DFT results

Crystal & Space group & Theory & Result \\
\hline
Ac₂Sb₃O₉H₃ & #62 & r2SCAN & cell volume V (Z = 4) 989.4 Å³ \\
TiRhCu₂ & #99 & r2SCAN+rVV10 & conventional cell volume 52.72 Å³; number of formula units Z 1 \\
KLiZn3O4 & Cm & HSE06 & conventional cell volume 223.4 Å³; number of atoms in the cell 18 \\
Au₂As₃ & #12 & PBEsol & conventional cell volume (Z = 4) 435.1 Å³; volume per atom 21.75 Å³ \\
Ca₄PtN & #15 & r2SCAN & unit cell volume 591.8 Å³; number of atoms in the cell 24 \\
wurtzstannite Cu₂ZnSnS₄ & - & HSE06 & volume of the unit cell (16 atoms) 323.2 Å³; volume per atom 20.20 Å³ \\
rock-salt VC & Fm-3m & PBE & volume of the unit cell 72.09 Å³; number of formula units Z 4 \\
BaSrAg4Ge2Si2 & Amm2 & PET-OMAD-S (machine-learned potential) & unit cell volume 417.0 Å³; number of formula units Z 2; volume per atom 20.85 Å³ \\
Cu₆ZnBi & #25 & PBE & cell volume (8 atoms) 115.9 Å³; volume per atom 14.49 Å³ \\
Pb₂GeO₆ & #150 & r2SCAN & volume of the unit cell 329.7 Å³; number of atoms in the cell 27 \\
HfWMo2N4 & P2/m & SevenNet-l3i5 (machine-learned potential) & cell volume V 84.29 Å³; number of atoms in the cell 8 \\
Hf₆Zn₄InPb & #139 & HSE06 & unit-cell volume 469.2 Å³; number of atoms in the cell 24; volume per atom 19.55 Å³ \\